Computed values

Compound  Symmetry  Functional  Refractive index for 589 nm light polarised parallel to the a-axis  Refractive index at 589 nm for light polarized along b  Index of refraction for c-polarized light (589 nm)
ScAgBaTe₃  #63  r²SCAN+rVV10 shifted to the HSE06 gap  3.54  3.38  3.94